DFT results

Compound  Symmetry  System  Functional  Remark  Result
Li2CsCl3  Pbcn, orthorhombic  -  r2SCAN and r2SCAN+rVV10  -  ion-clamped dielectric constant 2.52; phonon contribution to the static permittivity 3.51; refractive index 1.59; refractive index anisotropy (Δn) 0.006; normal-incidence reflectivity from ε∞ 0.052; electronic dipole polarizability 12.2 Å³ per formula unit
AlGaCdSTeSe2  P1, triclinic  -  DFT (LDA)  doubtful: it includes the strain energy of another functional's geometry  ΔEf -0.62 eV/atom
Sr2CoGaN  P4/mmm  -  DFT-r2SCAN  -  shear modulus 35.1 GPa; E 88.0 GPa; transverse contraction ratio 0.25; ρ 4.86 g cm⁻³; K 55.9 GPa; universal anisotropic index 1.5
VNbF6  Fm-3m, cubic  -  r2SCAN+U  -  splitting between the top valence band and the next same-spin band 0.48 eV
rutile SnO2  -  Ga_Sn defect  DFT-HSE06  shallow levels aren't counted  maximum stable defect charge q 1 e; minimum stable defect charge q -1 e
R-3m B13C2(0001) on P4mm BaTiO3(100)  -  -  r2SCAN+rVV10 with HSE06 band edges  this method failed a lab check: a barrier's change between two metals on one substrate  Ec − EF at the interface -0.00553 eV; EF − Ev at the interface 3.29 eV
Ir3Ti2Ca  P4/mmm, tetragonal  -  SevenNet-0 (machine-learned potential)  -  lowest zone-center optical phonon frequency (negative if imaginary) 40.20 cm-1
InAuPdTi  F-43m, cubic  lattice parameters set to TiPdCuIn values  DFT-r2SCAN  -  avg. NN distance rNN 2.732 Å; mean distance d_avg of the 8 nearest atoms from the Au site 2.732 Å
interface of SiGe (96.875% Ge) with ZnSSe (62.5% Se), (110) orientation, at the in-plane lattice constant of Ge  -  -  HSE06 with spin–orbit coupling  this method failed a lab check: barrier for electrons  conduction-band offset (ZnS0.375Se0.625 minus Si0.03125Ge0.96875) -0.004 eV
a-Al2O3–crystalline W3MoN4 interface, interfacial oxygen 7 nm⁻²  -  -  r2SCAN with HSE06 band edges  a learned potential made the glass; doubtful  EF − Ev at the interface 3.416 eV
chalcopyrite BeGeN2  -  -  DFT-r2SCAN  -  shear modulus 155 GPa; E 373 GPa; transverse contraction ratio 0.20; ρ 4.95 g cm⁻³; K 209 GPa; universal anisotropic index 0.63
PtMgPb3Te5  R3m, rhombohedral  -  DFT-PBEsol  -  volume 28.9 Å³/atom